Calculated properties

Nb2GaSb3 (space group P-4m2) by r2SCAN -> abs. cross section per particle volume (small sphere in water, 400–700 nm) 6.3 μm²/μm³, abs. cross section per particle volume (small sphere in water, 700–1350 nm) 2.6 μm²/μm³